DFT results

Crystal; Symmetry; Functional; Volume [Å³/atom]
orthorhombic mercury zinc telluride (Hg2ZnTe3); Immm, no. 71; r²SCAN; 27